formula  space group  system  method  remark  result
tetragonal In₅RuY  P4/mmm  -  r²SCAN  -  per-atom electron population of the occupied Y(4d) states 2.4; EF-referenced center of mass of the occupied Y 4d partial DOS -2.27 eV; per-atom electron population of the occupied Ru(4d) states 7.6; EF-referenced center of mass of the occupied Ru 4d partial DOS -1.84 eV; per-atom electron population of the occupied In(5s) states 1.1; EF-referenced center of mass of the occupied In 5s partial DOS -5.78 eV
MgScVS4  Imma  -  r2SCAN and PBEsol+U  -  maximum polar LO phonon wavenumber 410 cm⁻¹
cubic AsNbRu  F4̄3m  -  GGA-PBEsol  -  lowest optical phonon frequency at Γ (imaginary shown as negative) 201.9 cm⁻¹; ε∞ (isotropic average) 22.30; directionally averaged lattice thermal conductivity κL at 300 K 36.53 W/(m·K); average lattice thermal conductivity of the isotopically pure crystal at 300 K 38.21 W/(m·K); n∞ (orientational average) 4.723; Δn (ne − no) 0.000
monoclinic Cu₂Ga₂SeTe₃  C2  -  HSEsol  without LO-TO splitting  highest phonon wavenumber at q = 0 (without LO–TO splitting) 235 cm⁻¹
trigonal Cl₆InNiTl  P312  -  r2SCAN+U+rVV10  -  centre of gravity of the occupied In 5s states with respect to the top of the valence band -6.70 eV; per-atom electron population of the occupied In(5p) states 1.4; per-atom electron population of the occupied Cl(3p) states 5.5; centre of gravity of the occupied Cl 3p states with respect to the top of the valence band -2.11 eV
monoclinic AsBa₆P₂  C2/m  -  r2SCAN+rVV10  -  Ba-5d N(EF) per eV per Ba atom 0.073; As-4s N(EF) per eV per As atom 0.011; As-4p N(EF) per eV per As atom 0.027; P-3p N(EF) per eV per P atom 0.024
rhombohedral Cl₆Na₂PbSn  R3  -  PET-MAD-S 1.6 (machine-learned potential)  without LO-TO splitting  highest phonon wavenumber at q = 0 (without LO–TO splitting) 234 cm⁻¹
orthorhombic GaIn₄P₄Sb  Imm2  at 3 gigapascals  PET-MAD-S 1.6 (machine-learned potential)  -  lowest optical phonon frequency at Γ (imaginary shown as negative) 33.10 cm⁻¹
Ba3Cu4Sb4  P-1  Au substituting for Cu (3-fold site), 1 in 12  vdW-DF2  doubtful: it includes the strain energy of another functional's geometry  energy of substitution -0.48 eV
tetragonal Au₄Pd₂Sr  I4/mmm  -  r²SCAN  -  volume per atom 19.2 Å^3/atom
orthorhombic Hg₂O₄Si  Fddd  -  r2SCAN+D4  -  energy of exfoliation 50.0 meV Å⁻²
monoclinic Ca₂CuPd (101̄)  P2₁/m  outermost layer Cu, subsurface Ca  r²SCAN  -  E_surf 0.80 J m-2
Ca2Pd2Au  C2/c  -  r²SCAN  -  unscreened free-electron (Drude) plasma energy 3.88 eV; lowest principal unscreened plasma frequency 3.68 eV; lowest bulk plasmon energy 8.16 eV; plasmonic quality factor −ε1/ε2 at 633 nm 0.29; solar absorptance of an opaque sample 44 %; visible transmittance T_vis at a film thickness of 10 nm 36 %
Ga5As3S3  Pmm2  -  r²SCAN  -  bulk modulus K 51 GPa
HfAsTe  Immm  -  r²SCAN  -  44 component of the elastic stiffness tensor in Voigt notation 65.6 GPa; 55 component of the elastic stiffness tensor in Voigt notation 91.7 GPa; 66 component of the elastic stiffness tensor in Voigt notation 52.8 GPa
monoclinic Cl₃IW  C2/c  -  r2SCAN+U+rVV10  -  E_hull 117 meV per atom; ρ 4.87 g/cm3
orthorhombic Cr₂MnSi  Immm  -  r²SCAN  -  Vzz(Cr) 0.88 ×10²¹ V/m²; (Vxx − Vyy)/Vzz at the Cr site 0.21; Cr quadrupolar coupling constant CQ (absolute value) 3.20 MHz; highest-frequency Cr NQR line 1.61 MHz; Vzz(Mn) -3.64 ×10²¹ V/m²; (Vxx − Vyy)/Vzz at the Mn site 0.79
Sc3Ni2Ru  P4/mmm  -  r²SCAN  -  Sc-3d N(EF) per eV per Sc atom 0.48; Ni-3d N(EF) per eV per Ni atom 0.47; Ru-4d N(EF) per eV per Ru atom 0.31
tetragonal BiGaHf₄  I422  -  r²SCAN  -  interband contribution to ε2 at 3 eV 16; interband contribution to ε2 at 5 eV 10
tetragonal CrO₆RhTa  P4₂nm  -  r2SCAN+U  -  ρλ figure of merit along the worst transport axis 601 ×10⁻¹⁶ Ω m²; spin polarization P of the electric current 100 %
non-crystalline Si–N (64 at.% Si and 36 at.% N, density 2.281 g/cm³)  -  -  r2SCAN+rVV10  a learned potential made the glass  harmonic phonon specific heat at 100 K 0.228 kJ/(kg K); harmonic phonon specific heat at 150 K 0.394 kJ/(kg K); harmonic phonon specific heat at 200 K 0.530 kJ/(kg K); harmonic phonon specific heat at 250 K 0.639 kJ/(kg K); harmonic phonon specific heat at 300 K 0.724 kJ/(kg K); harmonic phonon specific heat at 400 K 0.840 kJ/(kg K)
cubic OSe₃Zn₄  P4̄3m  -  r²SCAN  -  bulk modulus K 78 GPa
monoclinic Co₄FeSn  C2/m  -  MACE-MPA-0 (machine-learned potential)  -  Hill shear modulus 46.51 GPa; polycrystalline Young's modulus (Hill) 126.8 GPa; VRH Poisson's ratio 0.363; vL (polycrystal) 4.910 km s⁻¹; speed of sound (shear waves, polycrystal) 2.276 km s⁻¹; elastic-constant Debye temperature TD 327.6 K
monoclinic NiO₆RuYb₂  C2/m  -  HSE06  -  computed Eg^dir 1.77 eV